First-principles data

Fe1 Ge1 Ir1 V1 (space group F4̄3m); SevenNet-l3i5 (machine-learned potential) (remark: not the ground state); unit cell volume (Z = 4) 211.6 Å³
Nb1 Se6 Sn1 Zr1 (space group R3); BEEF-vdW; unit cell volume (hexagonal axes, Z = 3) 762.1 Å³
ordered Cd₀.₅Zn₀.₅S₀.₇₅Se₀.₂₅ (space group R3m); hybrid DFT (HSE06); unit cell volume (hexagonal axes, 24 atoms) 563.7 Å³
Mg1 Pb1 S2 (space group P4̄m2); DFT (LDA); unit cell volume 108.9 Å³; number of atoms in the cell 4
Co4Nb4Si7 (space group I4/mmm); DFT (PBE); unit cell volume (Z = 4) 790.2 Å³
In1 Te1 (space group Fm3̄m); optB88-vdW; unit cell volume 248.5 Å³; number of atoms in the cell 8
CaPtMnSi2 (space group I-4m2); DFT (PBEsol); unit cell volume (Z = 2) 161.5 Å³
Ag1 Ta2 (space group P4/nmm); MACE-MPA-0 (machine-learned potential); unit cell volume 107.9 Å³; number of atoms in the cell 6
Na2 O5 Sn2 (space group P4/mmm); SevenNet-l3i5 (machine-learned potential); unit cell volume 127.8 Å³; number of formula units Z 1; volume per atom 14.20 Å³
HfTaO4 (space group P21/c); DFT (PBEsol); unit cell volume (Z = 2) 144.5 Å³; volume per atom 12.04 Å³
KLiS2O7 (space group P-1); DFT (r2SCAN); unit cell volume 286.2 Å³; number of formula units Z 2
B4 Gd1 Tc1 (space group Cmmm); DFT (r2SCAN); unit cell volume (Z = 4) 250.6 Å³; volume per atom 10.44 Å³
Cd1 Mg1 N6 Re3 (space group R3); DFT (r2SCAN); unit cell volume (hexagonal axes, 33 atoms) 368.6 Å³
Al1 B1 Th1 (space group P6₃/mmc); r2SCAN+rVV10; unit cell volume (6 atoms) 109.1 Å³
L10 PdZn; DFT (r2SCAN); unit cell volume 27.98 Å³; number of atoms in the cell 2; volume per atom 13.99 Å³
Ga1 O3 Y1 (space group R3c); DFT (PBE); unit cell volume (hexagonal axes, Z = 6) 351.6 Å³
H6 In1 Na1 Ru1 (space group P312); DFT (r2SCAN); unit cell volume 100.7 Å³; number of formula units Z 1
C1 Hg2 Th3 (space group Pmmn); DFT (PBEsol); unit cell volume 289.7 Å³; number of atoms in the cell 12
As1 Cd2 Cs1 Rb1 Sb1 (space group Amm2); PET-OMAD-S (machine-learned potential); unit cell volume 1538 Å³; number of formula units Z 8
IrNi7 (space group Fm-3m); DFT (PBEsol); unit cell volume (32 atoms) 349.9 Å³; volume per atom 10.93 Å³
Au12 In3 Sn1 (space group P4/mmm); r2SCAN+rVV10; unit cell volume 291.3 Å³; number of formula units Z 1
C3 Ti2 Zr1 (space group I4/mmm); DFT (PBEsol); unit cell volume 131.4 Å³; number of atoms in the cell 12
Er8 Eu7 Te16 Y1 (space group R3̄m); r2SCAN+rVV10; unit cell volume (hexagonal axes) 2898 Å³; number of formula units Z 3
Al2 O3 (space group R3m); DFT (PBEsol); unit cell volume (hexagonal axes) 135.9 Å³; number of formula units Z 3; volume per atom 9.060 Å³
Cl1 O8 Pb2 Se2 V1 (space group P2₁); AM05; unit cell volume (28 atoms) 452.5 Å³
Mo (space group Im3̄m); EAM (force field); unit cell volume 31.26 Å³; number of atoms in the cell 2; volume per atom 15.63 Å³
Pd6 Sn1 Sr2 (space group C2/m); DFT (r2SCAN); unit cell volume (18 atoms) 362.7 Å³
Hf1 Se4 Zr1 (space group P4̄m2); DFT (PBE); unit cell volume 145.1 Å³; number of formula units Z 1
CsAg2PS4 (space group I-42m); r2SCAN+D3(BJ); unit cell volume (Z = 2) 381.1 Å³
Al1 Ga1 Mg1 S2 Te2 (space group P1); DFT (PBEsol); unit cell volume 186.7 Å³; number of atoms in the cell 7; volume per atom 26.67 Å³
Ti4AuAsP2 (space group P-6m2); DFT (r2SCAN); unit cell volume 133.2 Å³; number of formula units Z 1
Ge2 Pb1 Sn1 (space group P4̄m2); DFT (PBEsol); unit cell volume (4 atoms) 120.2 Å³